Computed values

Formula  Symmetry  Method  Heat of formation per weight by the RPA [kJ/g]
CrB-type YGe  Cmcm  derived from the RPA on formation and cohesion (on PBEsol's orbitals)  1.146